1. Zr2Si/6H-SiC(0001) metal-semiconductor junction: r2SCAN with HSE06 band edges (remark: this method failed its lab check) electron barrier 1.23 eV, hole barrier 1.68 eV